Crystal & Symmetry & System & Theory & Photon energy at which the absorption coefficient reaches 10 μm⁻¹ [eV] & R at 589 nm [%] & Real part of the complex refractive index at 589 nm & Extinction coefficient at 589 nm & Real part of the complex refractive index at 193 nm & Extinction coefficient at 193 nm & measured \\
\hline
ordered AuIn$_{0.5}$Al$_{0.5}$S$_{0.5}$Se$_{1.5}$ & No. 1 & - & hybrid DFT (HSE06) & 3.436 & 20.31 & 2.641 & 0.000 & 2.095 & 1.868 & - \\
Li7TaO6 & R3 & +2.25% shear strain between [0001] and [11-20] & DSH & 8.035 & 6.824 & 1.707 & 0.000 & 1.943 & 0.000 & - \\
ordered Ga$_{0.8}$Al$_{0.2}$P$_{0.4}$As$_{0.6}$ & No. 44 & +2.4% equibiaxial strain in (010) & HSE12s & 2.776 & 30.01 & 3.423 & 0.022 & 1.847 & 2.840 & - \\
AgInTe$_{2}$ & No. 26 & - & evGW0@r2SCAN & 2.045 & 29.28 & 3.268 & 0.517 & 1.483 & 2.046 & AgInTe2 (chalcopyrite, I-42d): refractive index = 3.4 \\
reidite (ZrSiO$_{4}$) & - & at 8 GPa & DFT (PBEsol) & 4.564 & 14.12 & 2.204 & 0.000 & 2.699 & 0.614 & ZrSiO4 (zircon, I41/amd) at ambient pressure: refractive index = 1.926 (at 589 nm, natural mineral) \\
CaBiO$_{2}$I & No. 107 & at the lattice parameters of PbBiO$_{2}$I & rMGGAC & 3.538 & 14.72 & 2.245 & 0.000 & 2.452 & 1.352 & - \\
LiScS2 & P3m1 & - & vdW-DF2 & 2.395 & 28.84 & 3.319 & 0.009 & 1.401 & 1.269 & - \\
Ga2SeSTe & Cc, No. 9 & sheared by +4.5% between the [010] and [001] axes & B1WC & 3.198 & 21.04 & 2.695 & 0.000 & 2.337 & 2.100 & - \\